We ran r²SCAN on Li$_3$Cu$_2$Al$_3$ in R3m, #160 and found that its density is 3.57 g/cm³, its energy above competing phases is 11 meV/atom, its cohesive energy is 3.15 eV/atom and its states at Fermi level is 0.21 per eV per atom.
We ran GGA-PBEsol on Ti$_{12}$O$_{23}$ in C2/m, #12 and found that its density is 4.01 g/cm³, its energy above competing phases is 6 meV/atom and its states at Fermi level is 0.19 per eV per atom.
We ran r2SCAN+rVV10 on Li$_2$PbGeTe$_4$ in I$\bar{4}$2m, #121 and found that its density is 5.69 g/cm³ and its cohesive energy is 3.10 eV/atom.
We ran a learned potential on amorphous Si$_{0.93}$Al$_{0.07}$O$_{1.793}$N$_{0.114}$ and found that its density is 2.287 g/cm³, its number density is 68.676 atoms/nm³ and its mean coordination of the cations is 3.992.